Calculated properties

- Pd7Al (space group I4/mmm), -0.8% biaxial strain in the (001) plane: DFT-r2SCAN volume 14.7 Å³ per atom
- Ag4Au (space group Immm): DFT-PBEsol bulk modulus 130 GPa
- B2Ba2MgO6 (space group R-3m): r2SCAN+rVV10 bulk modulus 105 GPa
- chalcopyrite BCuSe2 (space group I-42d): DFT-HSE06 calculated least direct gap 2.39 eV, calculated band gap with spin-orbit coupling 2.35 eV
- GeTa3 (space group I-4): DFT-r2SCAN elastic constant (C16) 13.0 GPa
- L12 NbIr3(100)/rhombohedral RbLaS2(10-14) contact: r2SCAN+rVV10 with HSE06 band edges (remark: this method failed a lab check: a barrier's change between two metals on one substrate) electron barrier 0.553 eV, hole barrier 2.87 eV
- CrRh5Cu2 (space group I4/mmm): DFT-r2SCAN resistivity times mean free path along worst axis 9.15 ×10⁻¹⁶ Ω m², spin polarisation of current 24 %
- CsMnS3 (space group P-1): r2SCAN+rVV10 (remark: may be too low, without LO-TO splitting) highest phonon frequency 457 cm-1
- Pt2CrSe6 (space group C2/m): r2SCAN+rVV10 magnetic moment 0.29 μB per atom
- monoclinic Y2O3 (space group C2/m): DFT-r2SCAN calculated band gap 4.59 eV; vs experimental value: Y2O3 (Ia-3): band gap = 5.6 eV (approximate)
- C4H14Li2O12P4 (space group C2/c): r2SCAN+rVV10 energy above hull 44 meV/atom, cohesive energy 4.49 eV/atom, density 1.94 g/cm³
- Ni3O9Sr4 (space group P321): r2SCAN+U electron mass (in the ab plane) 7.6 m_e, electron mass (along c) 8.0 m_e
- Ba2In6MgNi (space group R-3m): DFT-r2SCAN reflectance (450 nm) 60 %, reflectance (550 nm) 61 %, reflectance (633 nm) 68 %, reflectance (650 nm) 69 %
- Co4Ge3PY2 (space group P4mm): DFT-r2SCAN density 7.28 g/cm³
- AsHf2 (space group Pnnm): DFT-r2SCAN nearest neighbours (Hf–As) 2.67 Å
- AuPd (space group I41/amd), on the lattice of AuCu: DFT-PBEsol (remark: without LO-TO splitting) highest zone-center phonon 234 cm⁻¹